Calculated properties

According to r2SCAN, double perovskite strontium zinc tungstate [P2<sub>1</sub>/c] has an rms displacement of W along the a axis at 298 K of 0.061 Å, a r.m.s. amplitude of vibration of tungsten parallel to the b axis at 298 K of 0.060 Å, an rms displacement of O along the a axis at 298 K of 0.093 Å, a r.m.s. amplitude of vibration of oxygen parallel to the b axis at 298 K of 0.098 Å and a root mean square atomic displacement (O, ∥ c, 298 K) of 0.096 Å. According to r2SCAN+rVV10 with the gap of HSE06, with independent particles, monoclinic BaBi<sub>2</sub>O<sub>4</sub> [C2/m] (gap: HSE06) has a thickness needed to block 193 nm light to OD 3 of 88 nm, a film refractive index at 193 nm of 2.22 and an Im(ñ) of the film at 193 nm of 1.18.